DFT results

At the r2SCAN + spin-orbit coupling level, Cu2ZrTeS2 (space group C2/m) (remark: The undoped crystal's own electrons and holes change the coefficient by 10 μV/K or more up to 10¹⁹ per cm³ at 600 K and up to 10¹⁹ at 900 K, and the second set's often at heavier doping and lower temperature too. Those values hang on the gap, and on giving electrons and holes the same relaxation time. r2SCAN usually makes a gap too narrow. HSE06 gives these bands a gap of 0.65 eV) shows a Seebeck coefficient along the most conductive principal axis at 300 K without doping of 275 uV/K, a Seebeck coefficient along the most conductive principal axis at 600 K without doping of 166 uV/K, a Seebeck coefficient along the most conductive principal axis at 900 K without doping of 125 uV/K, a Seebeck coeff. (intrinsic, 2nd most conductive direction, 300 K) of 355 uV/K, a Seebeck coeff. (intrinsic, 2nd most conductive direction, 600 K) of 236 uV/K and a Seebeck coeff. (intrinsic, 2nd most conductive direction, 900 K) of 201 uV/K.